DFT results

DFT-r2SCAN predicts that Ru3Mo3Ni2 (P4mm, no. 99) has a volume of the conventional unit cell of 108.6 Å³ and a number of formula units Z of 1.
MACE-MPA-0+D3(BJ) (machine-learned potential) gives LiH2N (I-4, no. 82) a volume of the conventional unit cell (Z = 8) of 250.5 Å³.
MACE-MPA-0 (machine-learned potential) predicts that Ni7Au2 (P-31m) has a unit cell volume (Z = 1) of 114.1 Å³.
PET-OMat-S (machine-learned potential) predicts that Co2Ni3 (R-3m, no. 166) has a unit cell volume (hexagonal axes) of 161.7 Å³ and a number of formula units Z of 3.
SOGGA11 predicts that WMo5 (C2/m) has a cell volume (Z = 2) of 187.5 Å³ and a volume per atom of 15.63 Å³.
DFT-PBEsol predicts that V3Mo3Al (P-1, no. 2) has a unit cell volume of 198.4 Å³ and a number of atoms in the cell of 14.
DFT-r2SCAN predicts that Rb2Mn2CrS4 (Ima2, no. 46) has a unit-cell volume of 875.2 Å³ and a number of formula units Z of 4.
DFT (LDA) predicts that Rb3TeF (Pm-3m, no. 221) has a volume of the conventional unit cell of 153.4 Å³ and a number of formula units Z of 1.